Computed values

According to MACE-MPA-0 (machine-learned potential), AcBiCd₂O₆ [R3] (biaxial ε_∥ = -3.6%, (0001) plane) has a volume of 15.4 Å³/atom.

According to DFT-r2SCAN, CrHf₆Ru₅ [Immm] has a sizes of spin moments (with spin-orbit coupling, Cr) of 2.15 μB and a net spin moment (with spin-orbit coupling) of 1.70 μB per formula unit.

According to r2SCAN-L, Co₃Ni₄ [I4/mmm] (uniaxially strained by +2.4% along [001]) has a density of states within about 0.2 eV of the Fermi level of 1.035 states/eV per atom, a spin polarisation near the Fermi level of -72.30 % and a largest spin moment on one atom of 1.751 μB.

According to r2SCAN+rVV10 with HSE06 band edges, Fm-3m SrO(100) on P-3m1 Cs2PtC2(10-10) has a valence offset (film less substrate) of -2.25 eV and a conduction offset (film less substrate) of 1.01 eV.

At the r2SCAN+U level, B₆Ba₇FeO₁₈ [R3̄] shows a site moments (Fe) of 4.02 μB.

According to r2SCAN+U, CrO₅SiTi [C2/c] has a density of 3.84 g/cm³.

According to WC, cubic GaN (uniaxially strained by -3% along [111]) has an energy relative to the unstrained cell of 11.85 meV/atom and a uniaxial stress, positive in tension of -10.42 GPa.

At the r2SCAN+U level, Ba2FeNbO6 [P63/mmc] (at 600 K) shows a lattice thermal conductivity of 1.9 W/(m K), an isotopically pure lattice thermal conductivity of 1.9 W/(m K), a lattice thermal conductivity in 100 nm grains of 1.7 W/(m K), a lattice thermal diffusivity of 0.67 mm²/s, an isochoric heat capacity of 2.85 MJ/(m³ K) and a heat capacity weighted anharmonic linewidth percent of frequency of 6.8.

According to DFT-HSE06, BeCd₄Te₅ [I4̄] has a calculated least direct gap of 1.98 eV, a calculated band gap with spin-orbit coupling of 1.68 eV and a calculated least direct gap with spin-orbit coupling of 1.68 eV.

At the DFT-r2SCAN level, a Sb dopant on a Se site (Sb_{Se}) (6-fold site) in CsCuSe₃Zr [Cmcm] (substitution level 1/18) shows a substitution energy of 2.64 eV.

At the DFT-r2SCAN level, the 119Sn Mössbauer spectrum of Mg2Ag7Sn2Sb [Cmmm] shows an isomer shift against CaSnO3 or SnO2 (Sn) of 2.11 mm/s, a quadrupole splitting (Sn) of -0.53 mm/s, a field gradient Vzz (Sn) of 5.83 ×10²¹ V/m² and a field gradient's asymmetry (Sn) of 0.75.

At the rVV10 level, AsBiSTe₂ [P2/m] shows a shear modulus (Hill average) of 19.67 GPa, a Young's modulus (Hill average) of 49.58 GPa and a Poisson's ratio (Hill average) of 0.261.

According to r2SCAN+rVV10 with HSE06 band edges, the RbNdSe₂ (0001)/AlP (111)A heterojunction, coincidence cell 2 (remark: 4f levels left out) has a valence offset (film less substrate) of 1.97 eV and a conduction offset (film less substrate) of 2.21 eV.

According to r2SCAN+rVV10 shifted to the HSE06 gap, Tl2CaNpS4 [P2/m] has a calculated onset above band gap of 0.74 eV, an onset of direct absorption at 10 per μm of 3.08 eV, a direct absorption at 589 nm of 0.27 per μm and an efficiency of an ideal solar cell 0.5 μm thick by direct absorption of 11.6 %.

At the r2SCAN+rVV10 level, Cl₇Dy₂K [P2₁/c] (remark: 4f levels left out) shows an energy above hull of 0.0 meV/atom and a density of 3.82 g/cm³.

According to DFT-r2SCAN, BaCrO₆Os [P312] has a sizes of spin moments (with spin-orbit coupling, Cr) of 2.04 μB and a sizes of spin moments (with spin-orbit coupling, Os) of 0.72 μB.